{"formula": "C9H9N3O2", "sg": "P-1", "xc": "r2SCAN+rVV10", "nearest neighbours (C–H) [Å]": 1.08, "nearest neighbours (O–N) [Å]": 1.23, "nearest neighbours (C–N) [Å]": 1.35, "nearest neighbours (N–N) [Å]": 1.35, "nearest neighbours (C–C) [Å]": 1.37}
{"formula": "CaUBr6", "sg": "C2/c", "xc": "r2SCAN+rVV10", "nearest neighbours (U–Br) [Å]": 2.78, "nearest neighbours (Ca–Br) [Å]": 2.88}